* Rh3Zn4 [R-3]: isotropic Eliashberg theory in r²SCAN superconducting temperature by isotropic Eliashberg theory 0.0 K
* Ti2CuSi2 [C2/m]: isotropic Eliashberg theory in r²SCAN superconducting temperature by isotropic Eliashberg theory 0.0 K
* Sc3GaN2 [P63/mmc]: isotropic Eliashberg theory in r²SCAN superconducting temperature by isotropic Eliashberg theory 5.4 K
* Sc3SiS2 [Immm]: isotropic Eliashberg theory in r²SCAN superconducting temperature by isotropic Eliashberg theory 0.0 K
* MoZn2 [P63/mmc]: isotropic Eliashberg theory in r²SCAN superconducting temperature by isotropic Eliashberg theory 1.9 K
* Zr2Nb2Zn [P4/mmm]: isotropic Eliashberg theory in r²SCAN superconducting temperature by isotropic Eliashberg theory 6.1 K
* ScAl4Ti5N10 [P3m1], spin-orbit: if heavy: isotropic Eliashberg theory in r²SCAN superconducting temperature by isotropic Eliashberg theory 9.2 K